Simulation summary

Ti2GeO6 (space group C2) by MACE-MPA-0 (machine-learned potential) -> cell volume (18 atoms) 327.2 Å³, volume per atom 18.18 Å³
Ir7Hg (space group Fm-3m) by MS2 -> cell volume (32 atoms) 466.8 Å³
YCrO4 (space group I4_1/amd) by r2SCAN+U -> cell volume 316.1 Å³, number of formula units Z 4
Cs2Ti9Pb5Bi6 (space group R3m) by r2SCAN+rVV10 -> cell volume (hexagonal axes, 66 atoms) 1782 Å³
BaLiCu2 (space group R3m) by PBEsol -> cell volume (hexagonal axes) 264.8 Å³, number of atoms in the cell 12
ordered W0.5Mo0.5O3 (space group P2_1/m) by r2SCAN+U+rVV10 -> cell volume (16 atoms) 196.3 Å³, volume per atom 12.27 Å³
Hf2AuSb3 (space group P-4m2) by r2SCAN -> cell volume 136.1 Å³, number of formula units Z 1, volume per atom 22.68 Å³
ordered Hf0.5Zr0.5SiO4 (space group I-4m2) by MACE-MPA-0 (machine-learned potential) -> cell volume 268.2 Å³, number of atoms in the cell 24